## ordered Cd0.5Zn0.5Te [P3m1, no. 156]
Stillinger-Weber (force field) results
cell volume V (16 atoms): 496.1 Å³

## lacunar spinel V4AlS8 [F-43m, no. 216]
GGA-PBE results
cell volume (52 atoms): 916.7 Å³

## bismuth oxyselenide [I4/mmm, no. 139]
vdW-DF-cx results
cell volume V (Z = 2): 183.7 Å³

## beta-copper(I) iodide [P-3m1, no. 164]
r2SCAN+rVV10 results
volume of the conventional unit cell: 104.7 Å³
number of atoms in the cell: 4
volume per atom: 26.18 Å³

## Hf2ZrCu5 [I4/mmm]
r²SCAN results
volume of the conventional unit cell: 493.2 Å³
number of atoms in the cell: 32

## Ge2 O6 Sn1 Ti1 [Pmm2, no. 25]
SevenNet-l3i5 (machine-learned potential) results
unit cell volume: 142.3 Å³
number of formula units Z: 1
volume per atom: 14.23 Å³

## rock-salt gallium telluride
rVV10 results
cell volume V (8 atoms): 216.5 Å³

## Ge4 Ni2 Ti1 Zr1 [P4mm, no. 99]
r2SCAN+rVV10 results
cell volume V: 121.3 Å³
number of formula units Z: 1

## hcp yttrium [P63/mmc, no. 194]
GGA-PBEsol results
cell volume V: 62.50 Å³
number of atoms in the cell: 2

## B1 Mn2 Ta4 [Fd-3m, no. 227]
GGA-PBE results
volume of the conventional unit cell (Z = 16): 1648 Å³

## Ge2 Pt5 [C2/c, no. 15]
r²SCAN results
unit cell volume: 453.9 Å³
number of atoms in the cell: 28

## Ba4MgGe2N6 [Fddd]
r²SCAN results
cell volume V (104 atoms): 1925 Å³
volume per atom: 18.51 Å³

## Cu3Au-type Ni3Mn
GGA-PBEsol results
volume of the unit cell: 43.11 Å³
number of atoms in the cell: 4

## Hf7 Pd16 Rh1 Sn8 [Fm-3m, no. 225]
r²SCAN results
unit-cell volume (128 atoms): 2234 Å³
volume per atom: 17.45 Å³

## Nb6Pt7 [R-3m]
r²SCAN results
cell volume (hexagonal axes): 649.5 Å³
number of atoms in the cell: 39

## Zr2Ag2In [Cmmm]
r²SCAN results
unit cell volume (Z = 2): 200.3 Å³